Task: estimate the r²SCAN result for tetragonal Ta-Mo-Rh compound Ta4MoRh (space group P4/mmm, #123) (remark: metallic, and in good metals electrons carry most of the heat).
Answer: K/G 3.02, longitudinal elastic wave velocity (vl) 4.73 km s⁻¹, speed of sound (transverse waves) 2.27 km s⁻¹, Debye-averaged speed of sound 2.55 km s⁻¹, TD 296 K and lower limit of lattice thermal conductivity 0.78 W m⁻¹ K⁻¹